crystal	symmetry	theory	result
Zr$_3$SnO$_8$	Immm	r²SCAN	unit-cell volume (24 atoms) 305.5 Å³
HfRu$_2$NiSi$_4$	Pm	GGA-PBEsol	unit-cell volume 112.9 Å³; number of formula units Z 1
gamma-sodium molybdate	-	r²SCAN	unit-cell volume 835.5 Å³; number of formula units Z 8
Zr2PdSi2	P4/mbm	SOGGA	unit-cell volume 164.7 Å³; number of formula units Z 2; volume per atom 16.47 Å³